DFT results

Within r²SCAN, the V-W-Sn compound VW5Sn2 (space group P-4m2, no. 115) is found to have a volume of the conventional unit cell (Z = 1) of 131.6 Å³. CdInAlO4 (cadmium indium aluminum oxide) (space group R3m, no. 160) was studied in PBE, where its volume of the conventional unit cell (hexagonal axes, 21 atoms) equals 266.9 Å³. cristobalite-like GeSe2 (space group I-42d, no. 122) was studied in PET-MAD-S 1.6 (machine-learned potential), where its volume of the conventional unit cell (Z = 4) equals 336.7 Å³ and its volume per atom equals 28.06 Å³. Within LDA, GaAl2Ge (gallium aluminum germanide) (space group R3m, no. 160) is found to have a volume of the conventional unit cell (hexagonal axes) of 218.3 Å³, a number of atoms in the cell of 12 and a volume per atom of 18.19 Å³. Within PBEsol, the Sr-Cu-Ag compound SrCu3Ag2 (space group P6/mmm, no. 191) is found to have a volume of the conventional unit cell (6 atoms) of 105.4 Å³. Zn8SSe2Te5 (space group Pmm2, no. 25) was studied in r²SCAN, where its volume of the conventional unit cell equals 413.3 Å³ and its number of formula units Z equals 1. Within LDA, TaCu3Al2 (space group P4/mmm) is found to have a volume of the conventional unit cell of 78.05 Å³ and a number of atoms in the cell of 6. Within PBEsol, defect chalcopyrite MnGa2S4 is found to have a volume of the conventional unit cell of 293.8 Å³ and a number of atoms in the cell of 14.